monoclinic scandium selenide Sc$_{2}$Se$_{3}$ in #11, at 600 K by r2SCAN+rVV10 => median free path (heat carriers) 20 nm, median speed (heat carriers) 2.3 km/s, median lifetime (heat carriers) 7.6 ps